Computed values

With HSE06+SOC, we obtain for Au<sub>3</sub>SbS<sub>3</sub> (R3c) an undoped thermopower at 900 K with ∇T along a of -557 μV/K and a c-axis Seebeck coefficient α<sub>c</sub> (undoped, T = 900 K) of -687 μV/K.
Calculations on AlPd (P2<sub>1</sub>3) with r²SCAN+SOC (remark: The undoped crystal's own electrons and holes change the coefficient by 10 μV/K or more up to 10²¹ per cm³ at 300 K, up to 10²¹ at 600 K and up to 10²¹ at 900 K, and the second set's often at heavier doping and lower temperature too. Those values hang on the overlap, and on giving electrons and holes the same relaxation time. HSE06 gives these bands no gap) yield an intrinsic Seebeck coefficient at 300 K of 13 μV/K, an intrinsic Seebeck coefficient at 600 K of 25 μV/K and an intrinsic Seebeck coefficient at 900 K of 32 μV/K.
Calculations on beta-Cu<sub>4</sub>BaS<sub>3</sub> with r²SCAN+SOC (remark: The undoped crystal's own electrons and holes change the coefficient by 10 μV/K or more up to 10¹⁸ per cm³ at 300 K, up to 10¹⁹ at 600 K and up to 10²⁰ at 900 K, and the second set's often at heavier doping and lower temperature too. Those values, of which some even have their sign reversed, hang on the gap, and on giving electrons and holes the same relaxation time. r2SCAN usually makes a gap too narrow. HSE06 gives these bands a gap of 0.88 eV) yield an intrinsic Seebeck coefficient at 300 K of -56 μV/K, an intrinsic Seebeck coefficient at 600 K of -31 μV/K and an intrinsic Seebeck coefficient at 900 K of -27 μV/K.
Calculations on InAgGeSe<sub>4</sub> (I-4) with r²SCAN+SOC yield an intrinsic Seebeck coefficient at 900 K of -551 μV/K.
Calculations on CuBaSeF (P4/nmm) with r²SCAN+SOC yield an undoped thermopower at 900 K with ∇T along a of -446 μV/K and a c-axis Seebeck coefficient α<sub>c</sub> (undoped, T = 900 K) of -1054 μV/K.
With r²SCAN+SOC, we obtain for MgCdSi2As4 (I-4) an intrinsic Seebeck coefficient at 900 K of -365 μV/K.
With HSE06, we obtain for ZnNdSbO (P4/nmm) an intrinsic Seebeck coefficient at 600 K of -83 μV/K and an intrinsic Seebeck coefficient at 900 K of 6 μV/K.
With r²SCAN+SOC, we obtain for ZnCdGe<sub>2</sub>P<sub>4</sub> (I-4) an undoped thermopower at 900 K with ∇T along a of -217 μV/K and a c-axis Seebeck coefficient α<sub>c</sub> (undoped, T = 900 K) of -86 μV/K.
With HSE06+SOC, we obtain for Bi2MgTe4 (R-3m) an undoped thermopower at 300 K with ∇T along a of -147 μV/K, an undoped thermopower at 600 K with ∇T along a of -113 μV/K and an undoped thermopower at 900 K with ∇T along a of -92 μV/K.
With r²SCAN+SOC, we obtain for SnSiSe<sub>4</sub> (P-42c) (remark: The undoped crystal's own electrons and holes change the coefficient by 10 μV/K or more up to 10¹⁸ per cm³ at 600 K and up to 10¹⁹ at 900 K, and the second set's often at heavier doping and lower temperature too. Those values, of which some even have their sign reversed, hang on the gap, and on giving electrons and holes the same relaxation time. r2SCAN usually makes a gap too narrow. HSE06 gives these bands a gap of 1.22 eV) an intrinsic Seebeck coefficient at 600 K of -504 μV/K and an intrinsic Seebeck coefficient at 900 K of -361 μV/K.
Calculations on AlSrGeF (P4/nmm) with r²SCAN+SOC (remark: The undoped crystal's own electrons and holes change the coefficient by 10 μV/K or more up to 10²⁰ per cm³ at 300 K, up to 10²⁰ at 600 K and up to 10²¹ at 900 K, and the second set's often at heavier doping and lower temperature too. Those values hang on the overlap, and on giving electrons and holes the same relaxation time. r2SCAN can close a real gap. HSE06 gives these bands no gap) yield an undoped thermopower at 300 K with ∇T along a of 43 μV/K, an undoped thermopower at 600 K with ∇T along a of 53 μV/K and an undoped thermopower at 900 K with ∇T along a of 46 μV/K.
Calculations on TiSc<sub>3</sub>Ag<sub>3</sub>S<sub>8</sub> (R-3m) with HSE06+SOC yield an undoped thermopower at 900 K with ∇T along a of 489 μV/K and a c-axis Seebeck coefficient α<sub>c</sub> (undoped, T = 900 K) of 870 μV/K.
With r²SCAN+SOC, we obtain for CdCu<sub>2</sub>GeTeSe<sub>3</sub> (Cm) (remark: The undoped crystal's own electrons and holes change the coefficient by 10 μV/K or more up to 10¹⁸ per cm³ at 300 K, up to 10¹⁹ at 600 K and up to 10²⁰ at 900 K, and the second set's often at heavier doping and lower temperature too. Those values, of which some even have their sign reversed, hang on the gap, and on giving electrons and holes the same relaxation time. r2SCAN usually makes a gap too narrow. HSE06 gives these bands a gap of 0.72 eV) an intrinsic S at T = 300 K along the principal axis with the smallest σ of -194 μV/K, an intrinsic S at T = 600 K along the principal axis with the smallest σ of -144 μV/K and an intrinsic S at T = 900 K along the principal axis with the smallest σ of -124 μV/K.
Calculations on AgLa<sub>2</sub>P<sub>2</sub>O (C2/m) with r²SCAN+SOC (remark: The undoped crystal's own electrons and holes change the coefficient by 10 μV/K or more up to 10¹⁹ per cm³ at 600 K and up to 10²⁰ at 900 K, and the second set's often at heavier doping and lower temperature too. Those values hang on the gap, and on giving electrons and holes the same relaxation time. r2SCAN usually makes a gap too narrow. HSE06 gives these bands a gap of 0.57 eV) yield an intrinsic S at T = 300 K along the principal axis with the smallest σ of -125 μV/K, an intrinsic S at T = 600 K along the principal axis with the smallest σ of -76 μV/K and an intrinsic S at T = 900 K along the principal axis with the smallest σ of -91 μV/K.
Calculations on MgEr<sub>2</sub>Ge<sub>2</sub> (P4/mbm) with r²SCAN+SOC (remark: The undoped crystal's own electrons and holes change the coefficient by 10 μV/K or more up to 10²¹ per cm³ at 300 K, up to 10²¹ at 600 K and up to 10²¹ at 900 K, and the second set's often at heavier doping and lower temperature too. Those values hang on the overlap, and on giving electrons and holes the same relaxation time. r2SCAN can close a real gap. In the DFT code and without spin-orbit coupling, HSE06 gives these bands no gap) yield an undoped thermopower at 300 K with ∇T along a of 6 μV/K, an undoped thermopower at 600 K with ∇T along a of 13 μV/K, an undoped thermopower at 900 K with ∇T along a of 20 μV/K, a c-axis Seebeck coefficient α<sub>c</sub> (undoped, T = 300 K) of -2 μV/K, a c-axis Seebeck coefficient α<sub>c</sub> (undoped, T = 600 K) of -5 μV/K and a c-axis Seebeck coefficient α<sub>c</sub> (undoped, T = 900 K) of -9 μV/K.
With HSE06+SOC, we obtain for Tc<sub>2</sub>P<sub>3</sub> (C2/m) an intrinsic S at T = 300 K along the principal axis with the smallest σ of 6 μV/K, an intrinsic S at T = 600 K along the principal axis with the smallest σ of 11 μV/K and an intrinsic S at T = 900 K along the principal axis with the smallest σ of 14 μV/K.